With r²SCAN+U, we obtain for Sr3CoFe2O9 (C2/m) a field gradient Vzz (Co) of 8.90 ×10²¹ V/m², a field gradient's asymmetry (Co) of 0.05, a quadrupole coupling size (Co) of 90.4 MHz, a highest NQR line (Co) of 19.4 MHz, a field gradient Vzz (Fe) of 2.53 ×10²¹ V/m² and a field gradient's asymmetry (Fe) of 0.00.